Simulation summary

PBEsol predicts that Ba2Ti3O8 (C2/m) has a cell volume V (26 atoms) of 368.2 Å³.
PBEsol gives rhombohedral Cd<sub>2</sub>Al<sub>3</sub>InO<sub>8</sub> (R-3m) a unit cell volume (hexagonal axes) of 471.8 Å³, a number of formula units Z of 3 and a volume per atom of 11.23 Å³.
r2SCAN gives Ni2BeSi2 (P-3m1) a cell volume V of 56.00 Å³ and a number of atoms in the cell of 5.
vdW-DF3-opt2 predicts that tetragonal MgCd<sub>8</sub> (I4/mmm) has a unit cell volume (18 atoms) of 385.1 Å³ and a volume per atom of 21.39 Å³.
PBEsol gives RuCoIr6 (P4/mmm) a unit cell volume of 108.2 Å³ and a number of atoms in the cell of 8.
r2SCAN predicts that tetragonal Y<sub>4</sub>SiTe<sub>4</sub> (I4/m) has a volume of the conventional unit cell (Z = 2) of 572.6 Å³.
PBEsol gives Mg2Ga (P-62m) a unit cell volume (Z = 3) of 176.5 Å³ and a volume per atom of 19.61 Å³.
MACE-MPA-0 (machine-learned potential) predicts that o-hafnium oxide (Pca2<sub>1</sub>) has a volume of the conventional unit cell (12 atoms) of 134.9 Å³.